* orthorhombic Ba2SrCdTe4 [Cmmm]: PET-OMat-S (machine-learned potential) V/N 40.3 Å³ per atom
* LaNb2O6Cl [Pnma]: r2SCAN meta-GGA r²SCAN energy gap without spin-orbit interaction 3.23 eV
* triclinic C4H10S [P1]: rVV10 (remark: doubtful) V/N 9.0 Å³ per atom
* RbCrO3Cl [P21/c]: r2SCAN meta-GGA E_above_hull 5 meV per atom, cohesive energy E_c 4.23 eV atom⁻¹, ρ 3.00 g/cc
* orthorhombic Zr2PdPt5 [Pbam]: r2SCAN meta-GGA electric field gradient V_zz at Zr -0.72 ×10²¹ V/m², asymmetry parameter η of the Zr EFG tensor 0.37, unsigned quadrupole coupling constant (QCC) of Zr 3.09 MHz, highest zero-field quadrupole resonance frequency of the Zr nuclei 0.902 MHz, electric field gradient V_zz at Pd -6.59 ×10²¹ V/m², asymmetry parameter η of the Pd EFG tensor 0.05
* La3NbO7 [Cmcm]: r2SCAN meta-GGA linear strain along a (%) per 1% increase in volume 0.14, percent change in lattice parameter b per 1% change in volume 0.54, percent change in lattice parameter c per 1% change in volume 0.31
* triclinic C10H12Br4CoN2 [P-1]: r2SCAN+rVV10 spacing between the uppermost valence band and the next one of like spin 0.00 eV, depth of the opposite-spin valence-band top below the VBM 0.62 eV
* monoclinic Sr3OTe2 [C2/c]: r2SCAN+rVV10 Pugh ratio (K/G) 1.85, longitudinal elastic wave velocity (v_l) 3.80 km s⁻¹, sound velocity v_T (shear mode) 2.13 km s⁻¹, mean sound speed 2.37 km s⁻¹, Debye temperature T_D 223 K, κ_min 0.45 W m-1 K-1
* orthorhombic MnFe2Al3 [Pmmm], double counting: fixed, bands: r2scan, kelvin: 600: r2SCAN+DMFT at 600 K with a fixed double counting proportion of states on the magnetic ions at the poorer edge of the DMFT band gap, defined as 0 if the gap is absent or set by a broad band 0.00 %
* cubic Nb3Al3C [Fd-3m]: r2SCAN meta-GGA K_0 188 GPa
* trigonal BaCa(CO3)2 (barium calcium carbonate) [P321]: r2SCAN meta-GGA (remark: signs depend on the cell's orientation) electrooptic constant r11 0.51 pm/V, electrooptic constant r41 -0.13 pm/V
* tetragonal Mg5Pd4Ag [P4/mmm]: r2SCAN meta-GGA interband contribution to ε_2 at 0.5 eV 80, interband contribution to ε_2 at 0.75 eV 38, interband contribution to ε_2 at 1 eV 17, interband contribution to ε_2 at 1.25 eV 8.5, interband contribution to ε_2 at 1.5 eV 5.7, interband contribution to ε_2 at 2 eV 5.2
* monoclinic YAlSe3 [Pm]: r2SCAN and r2SCAN+rVV10 largest component of the Pockels tensor 3.69 pm/V, largest EO figure of merit n³r 43.5 pm/V, max. EO figure of merit n³r/ε_r (ε_r parallel to the field) 3.42 pm/V
* tetragonal Fe2CoAl [P4mm]: r2SCAN meta-GGA interband contribution to ε_2 at 3 eV 19, interband contribution to ε_2 at 5 eV 6.5
* cubic TlFeC3O4N [P2_13]: r2SCAN meta-GGA electric field gradient V_zz at Tl 6.85 ×10²¹ V/m², asymmetry parameter η of the Tl EFG tensor 0.00, electric field gradient V_zz at Fe 1.31 ×10²¹ V/m², asymmetry parameter η of the Fe EFG tensor 0.00, electric field gradient V_zz at C -6.38 ×10²¹ V/m², asymmetry parameter η of the C EFG tensor 0.06
* trigonal Ba2Sr3In4 [P-3m1]: r2SCAN meta-GGA spectral extent of optical hyperbolicity 0.00 eV, ⟨ε_2^inter⟩ (800–2500 nm) 34
* monoclinic BaMg9Zn3 [C2/m]: r2SCAN meta-GGA ⟨q_Bader⟩(Ba) 0.93 e, ⟨q_Bader⟩(Mg) 0.87 e, ⟨q_Bader⟩(Zn) -2.72 e
* monoclinic Sc8Ni2Ag [C2/m]: r2SCAN meta-GGA C11 99.4 GPa, C12 48.4 GPa, C13 57.3 GPa, C22 115 GPa, C23 51.1 GPa, C33 88.5 GPa
* Ag4P2S7 [C2/c], As on S's site, site 4e at 0 -0.0 0.25: HSE06 hybrid DFT (0/+1) charge transition level above the VBM 0.22 eV, (0/+1) charge transition level below the CBM 2.68 eV, (−1/0) charge transition level above the VBM 1.07 eV, (−1/0) charge transition level below the CBM 1.83 eV
* LaMg2AuGe [I4mm]: r2SCAN meta-GGA interband contribution to ε_2 at 3 eV 12, interband contribution to ε_2 at 5 eV 7.2
* monoclinic La2CoGeO6 [P2_1/c]: r2SCAN+U La a-axis RMS displacement at 298 K 0.070 Å, b-axis RMS displacement of La at 298 K 0.074 Å, root mean square atomic displacement (La, ∥ c, 298 K) 0.070 Å, Co a-axis RMS displacement at 298 K 0.064 Å, b-axis RMS displacement of Co at 298 K 0.066 Å, root mean square atomic displacement (Co, ∥ c, 298 K) 0.066 Å
* orthorhombic Am2Pd2Zn [Immm]: r2SCAN meta-GGA spontaneous magnetization 1.53 T, spin polarization at the Fermi level 36 %
* orthorhombic CsHoCdTe3 [Cmcm]: r2SCAN+rVV10 (remark: 4f levels left out) E_above_hull 0.0 meV per atom, ρ 6.00 g/cc, energy of formation including the spin-orbit interaction -1.283 eV atom⁻¹ [measured: density = 5.977 g/cm³ (orthorhombic, X-ray density)]
* Hf2Pd on diamond(001): r2SCAN meta-GGA areal energy density of the interface 2.84 J/m2
* cubic Ba2PrSbO6 [Fm-3m], holes: HSE06 hybrid DFT thermopower S with 1e+18 carriers/cm³ at 300 K 757 μV/K, thermopower S with 1e+19 carriers/cm³ at 300 K 559 μV/K, thermopower S with 1e+20 carriers/cm³ at 300 K 361 μV/K, thermopower S with 1e+21 carriers/cm³ at 300 K 173 μV/K
* La2Zr2O7 [Fd-3m], +1% biaxial strain in the (001) plane: HSE06 hybrid DFT theoretical smallest direct gap 5.589 eV, harmonic average of the effective mass of holes over crystal directions 0.809 m_e, total energy per atom referenced to zero strain 2.731 meV per atom, mean biaxial stress (tension positive) 3.038 GPa
* tetragonal Ta5MnFe4 [P4/mmm]: r2SCAN meta-GGA colour parameter L* 79, colour parameter a* 0.00, CIELAB b* 0.00, metric chroma C*_ab 0.00
* triclinic Os2Sb2TeS [P-1], -2.4% uniaxial strain parallel to [010]: HSE06 hybrid DFT theoretical smallest direct gap 1.423 eV
* orthorhombic KNb2S4 [Imm2]: r2SCAN meta-GGA ρ 3.67 g/cc, ΔE vs. competing phases 25 meV per atom, cohesive energy E_c 5.08 eV atom⁻¹, electronic DOS g(E_F) 0.38 per eV per atom
* monoclinic La3Cu2Zn4 [C2/m]: r2SCAN meta-GGA theoretical bandgap 0.00 eV
* cubic HfNiPtGa [F-43m]: r2SCAN meta-GGA reflectance (λ = 450 nm) 43 %, reflectance (λ = 550 nm) 45 %, reflectance (λ = 633 nm) 40 %, reflectance (λ = 650 nm) 39 %
* Ag4TiTe4 [I-42m]: DFT (PBEsol) (remark: doubtful) ε_∞ (isotropic average) 11.09, static refractive index n(0) averaged over directions 3.330